First-principles data

We ran PBEsol on NaAgLi2ZrO4 [Cm] and found that its average electron effective mass is 0.57 m0.
When Hf2ZrS4Se2 [P3m1] is calculated with LDA (remark: doubtful: the gap is so narrow that the bands may be inverted), the average electron effective mass is 0.44 m0.
When Li4OBrI [I4mm] is calculated with MGGAC, the average electron effective mass is 0.95 m0.
When Na3Ca3IO8 [R-3m] is calculated with r2SCAN, the average electron effective mass is 0.56 m0.
We ran r2SCAN+rVV10 on FrK3H4 [I4/mmm] and found that its average electron effective mass is 0.53 m0.
When Mg30CdZnO32 [P4/mmm] is calculated with r2SCAN, the average electron effective mass is 0.39 m0.
When CaLaAuTe3 [Cmcm] is calculated with r2SCAN+rVV10, the average electron effective mass is 0.60 m0.
When RbCdYF6 [P312] is calculated with r2SCAN+D3(BJ)-ATM, the average electron effective mass is 0.65 m0.